{"formula": "MgTiIrIn", "sg": "F-43m", "xc": "PBEsol", "bulk modulus B_0 [GPa]": 148}